Q: What does SevenNet-l3i5 (machine-learned potential) give for AuCu9In2 intermetallic in P3m1?
A: The cell volume is 173.2 Å³ and the number of formula units Z is 1.

Task: estimate the GGA-PBE result for CdSnAs2 (cadmium tin arsenide) in P-4m2.
Answer: unit-cell volume 117.1 Å³ and number of formula units Z 1

Q: What does GGA-PBEsol give for LuSe (lutetium selenide) in P-6m2?
A: The unit cell volume (Z = 1) is 43.80 Å³.

Task: estimate the r2SCAN+SOC result for BaGa3Al in I4mm.
Answer: unit-cell volume (Z = 2) 227.1 Å³